Calculated properties

CuNbS$_{3}$ (Pnma), niobium-on-copper antisite defect (Nb$_\text{Cu}$) | DD-RSH-CAM (remark: further charges may be stable) | transition level above valence band (+3/+1) 0.53 eV | transition level below conduction band (+3/+1) 0.49 eV | transition level above valence band (+1/0) 0.75 eV | transition level below conduction band (+1/0) 0.27 eV